Computed values

vacancy-ordered double perovskite Rb2PdBr6 (Fm-3m) / an optimally tuned hybrid (PBE-based) / optimally tuned short-range exact-exchange fraction 36.7 % / spread of the Wannier function used for tuning 3.24 Å²
La₂ZnSnO₆ (lanthanum zinc tin oxide) (No. 148) / r2SCAN / theoretical VBM–CBM gap 3.75 eV
LiBe(SO₄)F (No. 9) / HSE06 / theoretical smallest direct band-gap energy Eg,dir 8.96 eV
LiPdSb (lithium palladium antimonide) (No. 63) / r2SCAN / formation energy from the elements -0.58 eV atom⁻¹
Cu₂AsPS₂ (No. 20) / r2SCAN / density ρ 4.54 g cm⁻³ / energy above the lowest-energy combination of other phases 75 meV per atom / cohesive energy (E_coh) 3.52 eV atom⁻¹
antimony trioxide (No. 216) / PBE / density ρ 6.27 g cm⁻³ / energy above the lowest-energy combination of other phases 365 meV per atom / cohesive energy (E_coh) 3.87 eV atom⁻¹ / total density of states (TDOS) at EF 0.41 per eV per atom [experiment: Sb2O3 (phase not stated): density = 5.76 g/cm³, cohesive energy = 4.14 eV per atom (heats of formation)]
ordered Mg₀.₅Zn₀.₅O (No. 187), uniaxial strain ε = +0.8% along [0001] / PET-OMAD-S (machine-learned potential) / energy relative to the unstrained structure 0.363 meV per atom / longitudinal stress in uniaxial tension (+) or compression (−) 1.269 GPa
B₂AsSb (No. 115) / rSCAN / formation energy from the elements 0.18 eV atom⁻¹